Calculated properties

tantalum monoboride (Cmcm, No. 63)
functional: r2SCAN meta-GGA
volume of the unit cell (8 atoms): 89.82 Å³

TiAl2 (P-3m1, No. 164)
functional: SevenNet-0 (machine-learned potential)
volume of the conventional unit cell: 48.89 Å³
number of atoms in the cell: 3

IrPt3B2 (Pm, No. 6)
functional: r2SCAN meta-GGA
cell volume (Z = 1): 76.62 Å³

ordered Hg0.2Cd0.8S (I-4, No. 82)
functional: HSE06 hybrid DFT
unit cell volume (20 atoms): 511.2 Å³